Simulation summary

We ran r²SCAN on Al2 Cu4 Sc1 Ti1 (I41/amd, #141) and found that its (ρλ)_max (worst transport axis) is 18.5 ×10⁻¹⁶ Ω m².

We ran r²SCAN+U and HSE06 on As2 Co1 Cu1 O7 (P1, #1) (remark: signs depend on the cell's orientation) and found that its piezoelectric charge coefficient d11 is -7.2 pC/N, its piezoelectric charge coefficient d12 is 4.4 pC/N, its piezoelectric charge coefficient d13 is -3.3 pC/N, its piezoelectric charge coefficient d14 is 4.0 pC/N, its piezoelectric charge coefficient d15 is -14.8 pC/N and its piezoelectric charge coefficient d16 is 1.9 pC/N.

We ran r²SCAN on B2 Co1 Nb2 Ru5 (P4/mbm, #127) and found that its Fermi-level density of states is 0.49 per eV per atom.

We ran r²SCAN on Ga5 Pt1 Y1 (P4/mmm, #123) and found that its unscreened Drude plasma energy is 6.07 eV, its smallest principal Drude plasma energy ħω_p is 4.50 eV, its ħω of the lowest plasmon is 14.19 eV, its plasmonic figure of merit −ε′/ε″ at 633 nm is 0.06, its solar absorptivity of the opaque material is 36 % and its VLT (10 nm film) is 18 %.

We ran PBEsol on In2 Ni1 Sc3 (P4/mmm, #123) and found that its cell volume per atom is 19.5 Å³ per atom.

When ordered Y2Te0.5Se2.5 (C2/m, #12) is calculated with r²SCAN+rVV10, the mean force-constant self-term for Y is 117 N/m, the mean force-constant self-term for Te is 106 N/m and the mean force-constant self-term for Se is 92 N/m.

We ran r²SCAN on Ba1 O1 Se1 Zn1 (Cmcm, #63) and found that its calculated derivative of the smallest direct gap with respect to ln V is -2.83 eV and its bulk modulus is 58.4 GPa.

We ran HSE06 on the Si_As-V_As associate in cubic BAs (remark: Si_As–v_As(-1) can rearrange into a lower defect; v_As(0) can rearrange into a lower defect) and found that its pairing energy for (Si_As-V_As)⁻ from Si_As⁻ + V_As⁰ (energy released on pairing) is 0.17 eV.

When orthorhombic ZnSnN2 (Pna21) is calculated with r²SCAN, the C44 is 62.1 GPa, the C55 is 59.4 GPa and the C66 is 69.7 GPa.

When CaRe3(OH)3S4·3H2O (P-3, #147) is calculated with r²SCAN+rVV10, the hull distance is 0.0 meV per atom, the cohesive energy (E_coh) is 4.53 eV per atom, the density is 5.02 g/cm^3 and the heat of formation with spin-orbit effects included is -1.188 eV per atom.

When a (001)-oriented film of Ag4 Au3 (about 12 Å thick, with Hg for the outermost Ag) is calculated with TM, the electron work function is 4.41 eV.

When Ni5 Sb1 Sc1 (P4/mmm, #123) is calculated with r²SCAN (remark: metallic, and in good metals electrons carry most of the heat), the Pugh's ratio B/G is 2.64, the longitudinal wave velocity is 5.34 km s⁻¹, the transverse sound velocity is 2.68 km s⁻¹, the vm is 3.01 km s⁻¹, the TD is 373 K and the lower limit of lattice thermal conductivity is 1.0 W m-1 K-1.

When Cl6 Cs1 Tl1 W1 (P312, #149) is calculated with HSE06, the size of the largest magnetic moment inside any tungsten atomic sphere is 1.23 μ_B.

We ran r²SCAN+U+rVV10 on KLiCrCl6 (C2) and found that its Cr atomic magnetic moment μ(Cr) is 2.26 μ_B.

When Ti(0001) deposited on SnO2(110) is calculated with r²SCAN+rVV10 (remark: the interface didn't stay intact; this method failed its lab check), the work of separation is 6.20 J m-2, the work of adhesion Wad (at most 2γ_metal) is 4.81 J m-2 and the Young's contact angle is 0 deg.

When inverse Heusler Mn2CoSi (F-43m) is calculated with OFR2 (remark: doubtful), the cell volume per atom is 10.7 Å³ per atom.